Calculated properties

crystal	symmetry	theory	bulk modulus K [GPa]
Hf₃MoMn₈	P1	r2SCAN	91
Ti₃Ru₂Pt	P4/mmm	r2SCAN	221
Ba₃Hf₅O₁₃	I4̄m2	r2SCAN	175
ScZr₂InB	P4/mmm	r2SCAN	107